r2SCAN + SOC gives electrons in SrSnSi3O9 (P-6c2) a (S²σ/τ)_max at T = 300 K of 3.0 ×10¹⁰ W/(m K² s), a (S²σ/τ)_max at T = 600 K of 7.9 ×10¹⁰ W/(m K² s) and a (S²σ/τ)_max at T = 900 K of 15 ×10¹⁰ W/(m K² s). r2SCAN + SOC predicts that free holes in ScSiTe₃ (No. 162) (remark: The undoped crystal's own electrons and holes change the coefficient by 10 μV/K or more up to 10¹⁸ per cm³ at 600 K and up to 10¹⁹ at 900 K, and the second set's often at heavier doping and lower temperature too. Those values hang on the gap, and on giving electrons and holes the same relaxation time. r2SCAN usually makes a gap too narrow. HSE06 gives these bands a gap of 0.97 eV) has a (S²σ/τ)_max at T = 300 K of 6.7 ×10¹⁰ W/(m K² s), a (S²σ/τ)_max at T = 600 K of 17 ×10¹⁰ W/(m K² s) and a (S²σ/τ)_max at T = 900 K of 27 ×10¹⁰ W/(m K² s). r2SCAN + SOC predicts that free holes in ordered GaAs₀.₈₇₅P₀.₁₂₅ (No. 216) has a highest power factor normalised by the relaxation time at 300 K with a Seebeck coefficient of magnitude no less than 100 microvolts per K of 6.4 ×10¹⁰ W/(m K² s) and a highest power factor normalised by the relaxation time at 600 K with a Seebeck coefficient of magnitude no less than 100 microvolts per K of 30 ×10¹⁰ W/(m K² s). HSE06 + SOC gives free holes in C₉H₉Br₂CuN₂ (No. 12) (remark: The holes are so heavy that they may hop rather than move in bands, which the calculation assumes) a (S²σ/τ)_max at T = 600 K of 2.9 ×10¹⁰ W/(m K² s) and a (S²σ/τ)_max at T = 900 K of 3.8 ×10¹⁰ W/(m K² s).